DFT results

Formula & Symmetry & Case & Theory & ⟨δ⟩ relative to Ir metal [mm/s] \\
\hline
CeIr5 intermetallic & #191 & Ir-193 Mossbauer data & r2SCAN & 0.90 \\
Y2Ir4Ga3Sn & P-4m2 & 193Ir Mössbauer spectrum & r2SCAN & 0.37 \\
V2RhIr3 intermetallic & #65 & Ir-193 Mossbauer data & r2SCAN & 1.01 \\
RuIr2Ga3 intermetallic & #65 & Ir-193 Mossbauer data & r2SCAN & -1.16 \\
Ta5RhIr4 intermetallic & #123 & Ir-193 Mossbauer data & r2SCAN & 0.91 \\
Mn3Ir4Ga intermetallic & #47 & Ir-193 Mossbauer data & r2SCAN & -0.26 \\
CaZr2Ir3 intermetallic & #123 & Ir-193 Mossbauer data & r2SCAN & 1.33 \\
Hf4VIr3 intermetallic & #139 & Ir-193 Mossbauer data & r2SCAN & 1.45 \\